First-principles data

SrPbSO6 in P312, #149 | HSE | conventional cell volume (Z = 1): 120.0 Å³
ScZr3N4 in Pm-3m | MACE-MPA-0 (machine-learned potential) | unit cell volume (Z = 1): 96.22 Å³ | volume per atom: 12.03 Å³
Pd7Cu4In in P-1, #2 | r²SCAN | volume of the conventional unit cell: 171.4 Å³ | number of formula units Z: 1
gamma-selenium dioxide | PET-MAD-S 1.6+D3(BJ) (machine-learned potential) | cell volume: 337.1 Å³ | number of atoms in the cell: 24 | volume per atom: 14.04 Å³
Cu4TiS4 in I-42m, #121 | r²SCAN+rVV10 | unit cell volume: 305.1 Å³ | number of atoms in the cell: 18
InSnF3 in P4/nmm, #129 | optB86b-vdW | cell volume V: 194.0 Å³ | number of formula units Z: 2 | volume per atom: 19.40 Å³
Fe2RbSe2 in I4/mmm, #139 | GGA-PBEsol | volume of the conventional unit cell: 207.8 Å³ | number of formula units Z: 2 | volume per atom: 20.78 Å³
SrZrTeO6 in P312, #149 | r²SCAN | volume of the conventional unit cell: 133.6 Å³ | number of formula units Z: 1
Li2TiGeO5 in Aem2, #39 | r²SCAN | conventional cell volume: 386.6 Å³ | number of atoms in the cell: 36 | volume per atom: 10.74 Å³
MgCd2ZnO4 in P3m1 | MACE-MPA-0+D3(BJ) (machine-learned potential) | unit cell volume: 113.7 Å³ | number of atoms in the cell: 8
C3Si in Pmma, #51 | GFN1-xTB (tight binding) | unit cell volume (8 atoms): 65.98 Å³
La8AgCu2 in C2/m, #12 | r²SCAN | unit cell volume (Z = 2): 675.2 Å³
RuPtIn2 in Fm-3m, #225 | r²SCAN+rVV10 | unit cell volume (16 atoms): 268.8 Å³
BaO (barium oxide) in P63/m, #176 | GGA-PBEsol | cell volume V: 371.5 Å³ | number of formula units Z: 6
MgZnSe2 in P3m1 | GGA-PBE | cell volume: 101.0 Å³ | number of formula units Z: 1 | volume per atom: 25.26 Å³
Ba3SrCa4Sn4 in Pm, #6 | PET-MAD-S 1.6 (machine-learned potential) | unit cell volume: 447.1 Å³ | number of formula units Z: 1
Zr3Ta3Pb4 in Amm2, #38 | PET-OMat-S (machine-learned potential) | conventional cell volume: 450.4 Å³ | number of atoms in the cell: 20
RbKAu2 in Fm-3m, #225 | r²SCAN+rVV10 | conventional cell volume: 494.6 Å³ | number of formula units Z: 4 | volume per atom: 30.91 Å³
Ti4SiC2Sb in P-6m2, #187 | GGA-PBEsol | cell volume V: 108.4 Å³ | number of atoms in the cell: 8
rock-salt yttrium monoselenide | LDA | cell volume V: 179.7 Å³ | number of atoms in the cell: 8
HfTaNbCu in F-43m | OFR2 | volume of the conventional unit cell (16 atoms): 270.8 Å³
Ti3AlGeSi4 in I41/amd, #141 | r²SCAN | conventional cell volume (Z = 8): 1057 Å³
Th2Bi in P4/nmm, #129 | r²SCAN+rVV10 | volume of the unit cell: 191.9 Å³ | number of formula units Z: 2
ReMo3SSe7 in Pm | rev-vdW-DF2 | unit cell volume (Z = 1): 241.0 Å³
Ba4SrFeW2O12 in P2/m, #10 | r²SCAN+U | conventional cell volume: 294.2 Å³ | number of formula units Z: 1
PbZn4Se5 in I-4m2, #119 | r²SCAN | unit cell volume: 509.4 Å³ | number of atoms in the cell: 20
HgInGaTe4 in I-4, #82 | r²SCAN | unit cell volume: 477.8 Å³ | number of atoms in the cell: 14
LaCo2Ge2 in I4/mmm, #139 | HSE | volume of the unit cell: 167.5 Å³ | number of atoms in the cell: 10
cubic GeTe in Fm-3m | SevenNet-0 (machine-learned potential) | unit cell volume (8 atoms): 216.9 Å³ | volume per atom: 27.11 Å³
InGaSe2 in P3m1, #156 | PBE+D3(BJ) | cell volume V: 214.1 Å³ | number of formula units Z: 2
PbYBiZrO6 in P1, #1 | r²SCAN+rVV10 | unit cell volume (Z = 2): 303.8 Å³
CeRuBiO in P4/nmm, #129 | r²SCAN (remark: doubtful: the cell isn't fully relaxed) | unit cell volume: 161.9 Å³ | number of formula units Z: 2